{"compound": "ScAsS₃", "space_group": "Pnma", "method": "r2SCAN + SOC", "r2SCAN band gap with spin-orbit coupling [eV]": 1.05}
{"compound": "MgAl₆O₁₀ (magnesium aluminum oxide)", "space_group": "Cm", "method": "r2SCAN + SOC", "r2SCAN band gap with spin-orbit coupling [eV]": 2.80}